DFT results

## amorphous Ni44Pt31P25
r²SCAN results
remark: a learned potential made the glass
density: 12.1 g/cm^3

## Ag (space group Fm-3m, No. 225), uniaxial [110] strain of -1%
r²SCAN results
density: 10.39 g/cm^3
average nearest-neighbour interatomic distance: 2.873 Å
minimum distance from Ag to its nearest neighbors: 2.873 Å
maximum first-shell Ag–neighbour separation r_max: 2.907 Å
mean lateral strain ε_lat: 0.375 %
experiment: unstrained Ag (cubic close-packed, Fm-3m): density 10.5 g/cm³

## amorphous 51Ta2O5·49Al2O3
r²SCAN+rVV10 results
remark: a learned potential made the glass
density: 5.857 g/cm^3
elastic modulus: 98.729 GPa
average cation CN: 5.034
average nearest-neighbor bond length: 1.887 Å
E_form: -3.083 eV/atom

## BiInSeS2 (space group Pnma, No. 62)
vdW-DF-cx results
density: 6.37 g/cm^3
formation energy ΔEcp relative to the most competing phases: 8 meV/atom

## Heusler Fe2TiSn (space group Fm-3m, No. 225)
r²SCAN results
density: 8.01 g/cm^3
formation energy ΔEcp relative to the most competing phases: 69 meV/atom
cohesive energy Ec: 4.43 eV/atom
density of states at the Fermi energy: 0.55 per eV per atom

## BaMoO3 (space group P4/mmm, No. 123)
r²SCAN+U results
density: 6.89 g/cm^3
experiment: BaMoO3 (cubic perovskite, Pm-3m): density 7.08 g/cm³ (theoretical density)

## amorphous 59La2O3·41Nb2O5
r²SCAN+rVV10 results
remark: a learned potential made the glass
density: 5.63 g/cm^3

## ScGeSe (space group P4/nmm, No. 129)
r²SCAN+rVV10 results
density: 5.61 g/cm^3
formation energy ΔEcp relative to the most competing phases: 117 meV/atom
cohesive energy Ec: 4.86 eV/atom
density of states at the Fermi energy: 0.36 per eV per atom

## KYGeS3 (space group P21/m)
r²SCAN+rVV10 results
density: 3.32 g/cm^3
formation energy ΔEcp relative to the most competing phases: 54 meV/atom
cohesive energy Ec: 4.63 eV/atom

## NbV7C8 (space group Fm-3m, No. 225), non-spin-polarized
r²SCAN results
density: 6.14 g/cm^3
cohesive energy Ec: 6.77 eV/atom
density of states at the Fermi energy: 0.445 per eV per atom

## PbPt2Te3 (space group P-3m1, No. 164)
optB86b-vdW results
density: 10.42 g/cm^3
formation energy ΔEcp relative to the most competing phases: -11 meV/atom
density of states at the Fermi energy: 0.52 per eV per atom

## MgSb2S4 (space group Pbam, No. 55)
r²SCAN+rVV10 results
density: 3.51 g/cm^3
formation energy ΔEcp relative to the most competing phases: 61 meV/atom
cohesive energy Ec: 3.47 eV/atom

## amorphous 64.5SiO2·29B2O3·6.5TiO2
r²SCAN+rVV10 results
remark: a learned potential made the glass; the cells have voids
density: 2.11 g/cm^3

## monoclinic CuO
r²SCAN+U results
density: 6.22 g/cm^3
formation energy ΔEcp relative to the most competing phases: 9 meV/atom
experiment: density 6.4 g/cm³ (monoclinic, 298 K)

## BiSnGeO5 (space group C2/c)
r²SCAN results
density: 6.86 g/cm^3
formation energy ΔEcp relative to the most competing phases: 64 meV/atom
cohesive energy Ec: 4.57 eV/atom

## olivine LiNiPO4
r²SCAN+U results
density: 3.88 g/cm^3
formation energy ΔEcp relative to the most competing phases: -14 meV/atom

## LiIn14RuO24 (space group P-1, No. 2)
r²SCAN results
density: 6.74 g/cm^3
formation energy ΔEcp relative to the most competing phases: 41 meV/atom
cohesive energy Ec: 4.50 eV/atom

## V3Se5 (space group P-1, No. 2)
r²SCAN+rVV10 results
density: 5.68 g/cm^3

## amorphous 57.1SnO2·14.3In2O3·28.6ZnO
r²SCAN+rVV10 results
remark: a learned potential made the glass
density: 6.43 g/cm^3

## La2Pt4ZnGe3 (space group P-4m2, No. 115)
r²SCAN results
density: 11.5 g/cm^3

## amorphous Co88Nb12
r²SCAN results
remark: a learned potential made the glass
density: 8.903 g/cm^3
mean coordination number: 12.595
average nearest-neighbor bond length: 2.560 Å
E_form: 0.090 eV/atom

## PbZn4SnO4 (space group P1, No. 1)
r²SCAN+rVV10 results
density: 7.07 g/cm^3
formation energy ΔEcp relative to the most competing phases: 100 meV/atom
cohesive energy Ec: 3.70 eV/atom
density of states at the Fermi energy: 0.12 per eV per atom

## Bi2GaO5 (space group C2/c, No. 15)
r²SCAN results
density: 7.61 g/cm^3
formation energy ΔEcp relative to the most competing phases: 87 meV/atom
cohesive energy Ec: 4.09 eV/atom
density of states at the Fermi energy: 0.08 per eV per atom

## amorphous 37.6Al2O3·22.4P2O5·40SiO2
r²SCAN+rVV10 results
remark: a learned potential made the glass
density: 2.431 g/cm^3
elastic modulus: 77.321 GPa
average cation CN: 4.101
average nearest-neighbor bond length: 1.665 Å
E_form: -2.905 eV/atom

## amorphous Fe42Co25B33
r²SCAN results
remark: a learned potential made the glass
density: 7.39 g/cm^3

## Tb3Cu4Sn2Ge2 (space group Immm)
r²SCAN results
density: 8.85 g/cm^3
formation energy ΔEcp relative to the most competing phases: -21 meV/atom
density of states at the Fermi energy: 0.20 per eV per atom

## Cu5Au2Zn (space group I4/mmm, No. 139)
r²SCAN results
remark: elastically unstable
density: 12.2 g/cm^3

## Pb19Ti6RuO14I36 (space group P3, No. 143)
r²SCAN results
density: 5.49 g/cm^3
formation energy ΔEcp relative to the most competing phases: 51 meV/atom
cohesive energy Ec: 3.62 eV/atom

## amorphous 51.5Al2O3·48.5SrO
r²SCAN+rVV10 results
remark: a learned potential made the glass
density: 3.472 g/cm^3
elastic modulus: 87.463 GPa
average cation CN: 4.897
average nearest-neighbor bond length: 2.119 Å
E_form: -3.253 eV/atom

## Sr2In5Ga3 (space group P-4m2, No. 115)
r²SCAN results
density: 6.12 g/cm^3

## La4Mg3Rh2 (space group P2/m, No. 10)
r²SCAN results
density: 5.52 g/cm^3
formation energy ΔEcp relative to the most competing phases: 16 meV/atom
cohesive energy Ec: 3.97 eV/atom
density of states at the Fermi energy: 0.63 per eV per atom

## ZnNi3B4O10 (space group P1, No. 1)
r²SCAN+U results
density: 4.35 g/cm^3
formation energy ΔEcp relative to the most competing phases: 19 meV/atom